Q: What does r2SCAN give for InAl2GaAsBi3 (space group Pm)?
A: The unit cell volume is 248.7 Å³ and the number of formula units Z is 1.

Q: What does MACE-MPA-0 (machine-learned potential) give for K2WOCl5 (space group I4mm, tetragonal)?
A: The unit-cell volume is 519.7 Å³, the number of atoms in the cell is 18 and the volume per atom is 28.87 Å³.

Task: estimate the PBEsol result for CsLiTeCl6 (space group P312, trigonal).
Answer: unit cell volume 292.9 Å³ and number of atoms in the cell 9

Task: estimate the PBE result for NaCrO2 (space group C2/m).
Answer: cell volume (Z = 2) 83.13 Å³

Task: estimate the MACE-MPA-0 (machine-learned potential) result for Co2Pd (space group P-3m1, trigonal).
Answer: unit-cell volume (Z = 1) 37.95 Å³

Task: estimate the AM05 result for rock-salt RbH (space group Fm-3m).
Answer: volume of the unit cell 219.5 Å³, number of formula units Z 4 and volume per atom 27.44 Å³

Q: What does r2SCAN+rVV10 give for Bi3As (space group Pmm2, orthorhombic)?
A: The cell volume is 128.9 Å³ and the number of formula units Z is 1.

Q: What does PBE give for Ca2NiSi2 (space group C2/m)?
A: The conventional cell volume (Z = 4) is 403.6 Å³ and the volume per atom is 20.18 Å³.

Q: What does r2SCAN give for Ca3NBi (space group P63/mmc, hexagonal)?
A: The unit-cell volume (Z = 2) is 249.3 Å³.

Q: What does PBE+U give for Pb2FeGe2O7 (space group P-421m, tetragonal)?
A: The cell volume is 390.7 Å³ and the number of atoms in the cell is 24.

Q: What does PBE give for zinc-blende SiGe?
A: The unit cell volume is 177.1 Å³ and the number of formula units Z is 4.

Q: What does r2SCAN give for magnesium phosphate (space group R3, rhombohedral)?
A: The conventional cell volume (hexagonal axes, Z = 9) is 1542 Å³ and the volume per atom is 13.18 Å³.